Computed values

Ni₁₅VSi₈O₃₂ (space group No. 166) by r²SCAN+U -> mass per unit volume 5.27 g/cc, E_hull (compound itself excluded from the hull) 16 meV atom⁻¹
cesium sodium titanium oxide CsNaTiO₃ (space group No. 63), O vacancy (V(O)), 8e site, x = 0.29, y = 0, z = 0, in the growth limit that most favours the defect by r²SCAN with HSE06 band edges (remark: further charges may be stable) -> defect formation energy at the valence band maximum (q = +2) -5.59 eV, defect formation energy at the valence band maximum (q = +1) -2.54 eV, defect formation energy at the valence band maximum (q = 0) 1.16 eV
copper beryllium gallium selenide CuBe₂GaSe₄ (space group No. 121) by r2SCAN meta-GGA -> in-plane electron effective mass m*ab 0.52 mₑ, effective electron mass in the c direction 0.44 mₑ
Li₂TaSbO₆ (space group No. 148) by r2SCAN meta-GGA -> net spin moment 0.00 Bohr magnetons per atom
Mg₂ZnBN₃ (space group No. 194) by DFT (PBEsol) -> cell volume per atom 12.1 A^3/atom
Sr3BiTe4 (space group I4/mmm) by r²SCAN+rVV10 -> bismuth 6s occupation number per atom 2.0, DOS-weighted average of E − EF over occupied Bi 6s states -11.51 eV, bismuth 6p occupation number per atom 2.9, tellurium 5s occupation number per atom 1.8, DOS-weighted average of E − EF over occupied Te 5s states -11.64 eV, tellurium 5p occupation number per atom 5.1
scandium zirconium nitride Sc₃ZrN₄ (space group No. 65) by r2SCAN meta-GGA -> plasma frequency 5.1 eV, square root of the mean-square Fermi velocity 0.87 ×10⁶ m/s, ħω_ln 47 meV, λ-weighted rms phonon frequency √⟨ω²⟩ 52 meV, electron-phonon coupling constant λ times mean square phonon energy 780 meV², phonon energy at which the cumulative electron-phonon coupling λ(ω) reaches half its total 57 meV
NaCl-type scandium monoselenide, temperature: 300 K by r2SCAN meta-GGA -> median free path of the heat carriers 17 nm, median phonon group velocity (heat-carrying modes) 3.0 km/s, median lifetime of heat-carrying phonons 4.5 ps
intermetallic Fe₃Pt₄Cu (space group No. 123) by HSE06 hybrid DFT -> cell volume per atom 14.0 A^3/atom
Sb₂S₃ (100) on a Sb₂Se₃ (100) substrate by r²SCAN+rVV10 -> work of interfacial separation 0.43 J/m^2, shortest interatomic distance across the interface 3.49 Å, interface dipole potential 0.12 eV
GeSb₄S₇ (space group No. 11) by r²SCAN+SOC (remark: The undoped crystal's own electrons and holes change the coefficient by 10 μV/K or more up to 10¹⁸ per cm³ at 900 K, and the second set's often at heavier doping and lower temperature too. Those values hang on the gap, and on giving electrons and holes the same relaxation time. r2SCAN usually makes a gap too narrow. HSE06 gives these bands a gap of 1.58 eV) -> intrinsic σ/τ along the most conductive axis at 600 K 9.1e-05 ×10¹⁸ per Ω m s, intrinsic σ/τ along the most conductive axis at 900 K 0.0084 ×10¹⁸ per Ω m s, electrical conductivity divided by relaxation time (undoped, second-best conducting axis, 600 K) 2.1e-05 ×10¹⁸ per Ω m s, electrical conductivity divided by relaxation time (undoped, second-best conducting axis, 900 K) 0.0017 ×10¹⁸ per Ω m s, undoped conductivity-to-relaxation-time ratio in the third most conductive principal direction at 600 K 6.5e-06 ×10¹⁸ per Ω m s, undoped conductivity-to-relaxation-time ratio in the third most conductive principal direction at 900 K 0.00054 ×10¹⁸ per Ω m s
intermetallic MoPd₄Pt₄ (space group No. 139) by r2SCAN meta-GGA -> density of states at the Fermi level with spin-orbit coupling 0.77 per eV per atom
CuInTeS(102) (space group No. 24) by r²SCAN+rVV10 -> surface energy 0.51 J/m^2
intermetallic ScCu₅Sn₂ (space group No. 123) by r2SCAN meta-GGA -> Sc-site Vzz 0.30 ×10²¹ V/m², EFG asymmetry parameter η at the Sc site 0.00, magnitude of the Sc quadrupole coupling constant 1.61 MHz, highest Sc NQR frequency 0.345 MHz
calcium rhenium nitride Ca₄ReN₅ (space group No. 79) by r²SCAN shifted to the HSE06 gap -> n∞ 2.68, ion-clamped dielectric constant 7.18, refractive index at a wavelength of 589 nm 3.04, birefringence in the long-wavelength limit 0.399, 589 nm birefringence 0.693, direct optical absorption onset E_onset at 1 μm⁻¹ 2.58 eV
Th2Zn17-type Gd₂Fe₁₇ by r2SCAN meta-GGA -> second-order elastic constant C11 227 GPa, second-order elastic constant C12 86.1 GPa, second-order elastic constant C13 88.4 GPa, second-order elastic constant C33 236 GPa, second-order elastic constant C44 76.8 GPa, second-order elastic constant C14 -4.2 GPa
intermetallic SrAuSn₂ (space group No. 11) by r2SCAN meta-GGA -> ωp 4.05 eV, rms Fermi velocity ⟨v_F²⟩^(1/2) 7.57 ×10⁵ m/s, figure of merit ρ0λ 23.9 ×10⁻¹⁶ Ω m², minimum plasma frequency 2.27 eV, ħω_p (max) 4.94 eV, resistivity × MFP along the best axis 17.0 ×10⁻¹⁶ Ω m²
BP (111)B on a ZnO (0001)A substrate by r²SCAN+rVV10 -> work of interfacial separation 3.73 J/m^2, shortest interatomic distance across the interface 1.48 Å, interface dipole potential 1.94 eV
titanium oxide Ti₉O₁₇ (space group No. 2), ε_biax = +2% in the (010) plane by DFT (PBEsol) -> DOS within ~0.4 eV of EF 0.522 states/eV per atom, strain energy Es 8.874 meV atom⁻¹, mean in-plane normal stress in the tension-positive convention 6.520 GPa
intermetallic Zr₂RhZn (space group No. 38) by r2SCAN meta-GGA -> Rh-site Vzz 5.74 ×10²¹ V/m², EFG asymmetry parameter η at the Rh site 0.79, Zn-site Vzz 4.37 ×10²¹ V/m², EFG asymmetry parameter η at the Zn site 0.36, magnitude of the Zn quadrupole coupling constant 12.9 MHz, highest Zn NQR frequency 3.77 MHz
Zn₂GeSiP₄ (space group No. 82), P vacancy (V(P)) by r²SCAN with HSE06 band edges -> E_ZPL (electron capture, initial charge +1) 1.17 eV, relaxation energy for electron capture in charge state +1 0.20 eV, ⟨ħω⟩ (e⁻ capture, initial q = +1) 33 meV, lower-bound estimate of the Huang–Rhys parameter S for electron trapping in charge state +1 6.1, classical barrier for nonradiative electron capture in the +1 charge state 1.16 eV, emission peak energy for radiative electron capture in charge state +1 0.97 eV
NaF (100) on a MgAl₂C₂ (10-11) substrate by r²SCAN+rVV10 -> work of interfacial separation 1.04 J/m^2, shortest interatomic distance across the interface 1.88 Å, interface dipole potential -1.83 eV
intermetallic Y₃Cu₂Zn (space group No. 164) by r2SCAN meta-GGA -> lightness in the CIE L*a*b* color space 71, a* (CIELAB colour) 0.00, b* 7, colour coordinate C* (CIELAB) 7
Zr12ZnAl3 (space group P4/mmm) by r2SCAN meta-GGA -> Zn-site Vzz 0.48 ×10²¹ V/m², EFG asymmetry parameter η at the Zn site 0.00, magnitude of the Zn quadrupole coupling constant 1.42 MHz, highest Zn NQR frequency 0.426 MHz